Computed values

Crystal	Space group	Method	Result
La6Ge2Sb3Te	C2/m, #12	r2SCAN+rVV10	nearest-neighbour La–Ge distance 3.09 Å; nearest-neighbour La–Sb distance 3.18 Å; nearest-neighbour La–Te distance 3.25 Å
LiScPu2O8	Cmmm, #65	r2SCAN	nearest-neighbour Pu–O distance 1.91 Å; nearest-neighbour Sc–O distance 2.05 Å; nearest-neighbour Li–O distance 2.10 Å
Ca2NiAgN	P4/mmm, #123	r2SCAN	nearest-neighbour Ni–N distance 1.80 Å; nearest-neighbour Ca–N distance 2.51 Å; nearest-neighbour Ca–Ag distance 3.09 Å
SrScSi4	Pbam, #55	r2SCAN	Si–Si nearest-neighbor distance 2.33 Å; nearest-neighbour Sc–Si distance 2.84 Å; nearest-neighbour Sr–Si distance 3.26 Å
Pu7O12	R-3, #148	r2SCAN	nearest-neighbour Pu–O distance 2.27 Å
Sc4MgRh2Ga	R-3m	r2SCAN	nearest-neighbour Sc–Rh distance 2.82 Å; nearest-neighbour Sc–Ga distance 2.83 Å; nearest-neighbour Sc–Mg distance 2.89 Å
TlNiBr3	Pnma, #62	r2SCAN+U+rVV10	nearest-neighbour Ni–Br distance 2.51 Å; nearest-neighbour Tl–Br distance 3.28 Å
AgRu3O12	R3c, #161	r2SCAN	nearest-neighbour Ru–O distance 1.69 Å; nearest-neighbour Ag–O distance 2.28 Å
ThTeSeI2	C2/m	r2SCAN+rVV10	nearest-neighbour Te–Se distance 2.54 Å; nearest-neighbour Th–Se distance 2.97 Å; nearest-neighbour Th–I distance 3.16 Å
Sc4Ni2Sn5	P2/m, #10	r2SCAN	Ni–Ni nearest-neighbor distance 2.58 Å; nearest-neighbour Ni–Sn distance 2.67 Å; nearest-neighbour Sc–Ni distance 2.67 Å; nearest-neighbour Sc–Sn distance 3.02 Å
TiTeSe4	P2/m, #10	r2SCAN+rVV10	nearest-neighbour Ti–Se distance 2.57 Å; nearest-neighbour Te–Se distance 2.75 Å
Y3Ga11	Immm, #71	r2SCAN	Ga–Ga nearest-neighbor distance 2.47 Å; nearest-neighbour Y–Ga distance 3.09 Å